DFT results

## monoclinic C11H20Cl2GeN2 [Cc, #9]
r2SCAN+rVV10 results
distance to the next valence band: 0.00 eV

## monoclinic BiAlGeO5 [C2/c, #15]
r2SCAN results
distance to the next valence band: 0.26 eV

## orthorhombic AuInGeS3 [Cmcm, #63]
r2SCAN results
distance to the next valence band: 0.26 eV

## Tl2CuRhF6 [Fm-3m]
r2SCAN results
distance to the next valence band: 0.00 eV

## tetragonal FrNaCl2 [P4/nmm, #129]
r2SCAN+rVV10 results
distance to the next valence band: 0.00 eV

## monoclinic KAgSc2Br8 [P2/m, #10]
r2SCAN+rVV10 results
distance to the next valence band: 0.40 eV

## SiP [P-3m1]
r2SCAN+rVV10 results
distance to the next valence band: 1.55 eV

## K2PmTbO4 [P2/m]
r2SCAN results
distance to the next valence band: 0.00 eV

## C16H12BrNO3 [P-1]
r2SCAN+rVV10 results
distance to the next valence band: 0.36 eV

## orthorhombic Na5CuO2(OH)2 [Pnma, #62]
r2SCAN results
distance to the next valence band: 0.00 eV

## Ga4Se3 [Pnnm]
r2SCAN results
distance to the next valence band: 0.15 eV

## rhombohedral Na4In3AsS8 [R-3m, #166]
r2SCAN results
distance to the next valence band: 0.53 eV

## monoclinic IrBiAs [P2_1/c, #14]
r2SCAN results
distance to the next valence band: 0.31 eV

## Sr2Zn2O2TeS [P3m1]
r2SCAN results
distance to the next valence band: 0.00 eV

## B2SO6 [Ibam]
r2SCAN results
distance to the next valence band: 0.26 eV

## orthorhombic RbNaNiAs2 [Cmcm, #63]
r2SCAN results
distance to the next valence band: 0.65 eV

## Sr2Bi2O7 [Imma]
r2SCAN results
distance to the next valence band: 0.03 eV

## orthorhombic SrYAgTe3 [Cmcm, #63]
r2SCAN+rVV10 results
distance to the next valence band: 0.00 eV

## trigonal BaGaPO [P3m1, #156]
r2SCAN results
distance to the next valence band: 0.00 eV

## orthorhombic Ca2BiNbO6 [Cmc2_1, #36]
r2SCAN results
distance to the next valence band: 0.50 eV

## monoclinic Ca3S2Cl2 [C2/m, #12]
r2SCAN+rVV10 results
distance to the next valence band: 0.00 eV

## orthorhombic Ba2Nb2TeO10 [Pbca, #61]
r2SCAN results
distance to the next valence band: 0.00 eV

## orthorhombic BaPdSe2 [Cmcm, #63]
r2SCAN+rVV10 results
distance to the next valence band: 0.22 eV

## monoclinic Cs2Li2BaBr6 [C2/m, #12]
r2SCAN+rVV10 results
distance to the next valence band: 0.06 eV

## monoclinic TmYO2(OH)2 [Pm, #6]
r2SCAN results
distance to the next valence band: 0.38 eV

## Rb4CaCd3F12 [Im-3m]
r2SCAN results
distance to the next valence band: 0.57 eV

## triclinic TlAuI6 [P-1, #2]
r2SCAN+rVV10 results
distance to the next valence band: 0.16 eV

## PrBS3 [Pna21]
r2SCAN results
distance to the next valence band: 0.00 eV

## Na2Ca3I8 [C2/m]
r2SCAN+rVV10 results
distance to the next valence band: 0.02 eV

## triclinic C10H10ClNO3 [P-1, #2]
r2SCAN+rVV10 results
distance to the next valence band: 0.01 eV

## monoclinic Ag2HgSiTe2Se2 [C2, #5]
r2SCAN+rVV10 results
distance to the next valence band: 0.06 eV

## Ra2BiAt [R-3m]
r2SCAN+rVV10 results
distance to the next valence band: 0.00 eV